First-principles data

## orthorhombic Zr3ZnS [No. 63]
r²SCAN results
CIE L*: 76
CIELAB a* (+ red, − green): 0.00
CIE 1976 b* coordinate: 3
colour coordinate C* (CIELAB): 3